Formula  Space group  Case  Functional  Cleaving energy [J m-2]
Mg2NiBr6  C2/m  sheet, 2 layers  rVV10  0.27